compound  space group  system  method  remark  result
BaZnSn2F8  P-1, #2  -  r2SCAN+rVV10 shifted to the HSE06 gap  -  refractive index at long wavelengths 1.75; electronic permittivity 3.07; refractive index at 589 nm 1.79; birefringence at long wavelengths 0.084; birefringence at 589 nm 0.107; Abbe number 28
Pr6Dy9H4O15F11  Amm2, #38  -  HSE06 hybrid DFT  4f levels left out  calculated band gap 3.70 eV
Ti2FePdSb2  I-42d, #122  -  r2SCAN meta-GGA  may be too low, without LO-TO splitting  highest phonon frequency 309 cm-1
YSc2Zn  P4/mmm, #123  Ni incorporated on the Zn sublattice, 1 out of 8  SG4  -  density of states within about 0.4 eV of the Fermi level 1.304 states/eV per atom